DFT results

According to r²SCAN+U, U2O3 (P-3m1) has a bulk modulus of 125 GPa.
According to v2-sregTM, h-Al2Ti has a density of states within about 0.2 eV of the Fermi level of 0.432 states/eV per atom.
At the PET-OMAD-S (machine-learned potential) level, CaTlInBrCl3 (Cm) shows a bulk modulus of 11 GPa.
At the r2SCAN level, the N–Ta complex (NO–TaHf) in monoclinic HfO2 (P21/c) (remark: the host may rearrange around N_O–Ta_Hf(+5)) shows a transition level above valence band (+5/+3) of 0.12 eV.
At the r²SCAN+rVV10 level, a (11-20)-oriented surface of rhombohedral SOF7B (R3m) shows a surface energy of 0.17 J/m2.
According to HSE06, interstitial Bi in BiTeI (P21/m) (remark: further charges may be stable; From another starting structure this defect rearranged the whole cell, so a lower form exists, its energies are upper limits, and its levels may be wrong) has a transition level above valence band (+3/-1) of 1.21 eV and a transition level below conduction band (+3/-1) of 0.52 eV.
At the r²SCAN+rVV10 level, tetragonal Bi4Ca10O3 (I4/mmm) shows a mean interband ε2 from 800 to 2500 nm of 10.
According to r2SCAN, Mg4P6N12S (I-43m) (remark: signs depend on the cell's orientation) has an ions' part of the Pockels coefficient (r41) of -0.15 pm/V.
At the LDA (VWN) level, L12 PdCu3 (Pm-3m) (-2% uniaxial strain along [001]) shows a density of states within about 0.2 eV of the Fermi level of 0.386 states/eV per atom and a mean Fermi velocity of 6.841 10⁵ m/s.
At the r2SCAN level, orthorhombic In3La4Ge (Pmm2) shows a bulk modulus of 52 GPa.
According to r²SCAN+U+rVV10 shifted to the HSE06 gap, trigonal MoAgKCl6 (P-31c) has a refractive index at 589 nm (across c) of 1.86 and a refractive index at 589 nm (along c) of 1.92.
According to r2SCAN, tetragonal CoFe4Cr (P4/mmm) has an interband ε2 (0.5 eV) of 61, an interband ε2 (0.75 eV) of 52, an interband ε2 (1 eV) of 43, an interband ε2 (1.25 eV) of 32, an interband ε2 (1.5 eV) of 27 and an interband ε2 (2 eV) of 25.
At the r2SCAN level, a (103)-oriented surface of tetragonal Al2BaGe2 (I4/mmm) shows a work function of 3.62 eV.
At the SevenNet-0 (machine-learned potential) level, tetragonal TlHBr2 (I4/mcm) shows a volume of 30.4 Å³/atom.
According to HSE06, triclinic C12H8BrCuN2 (P-1) has a computed least direct gap of 2.20 eV and a computed band gap with spin-orbit coupling of 2.20 eV.
According to PET-MAD-S 1.6 (machine-learned potential), tetragonal ordered MgS0.5Se0.25Te0.25 (P4mm) has a volume of 20.9 Å³/atom.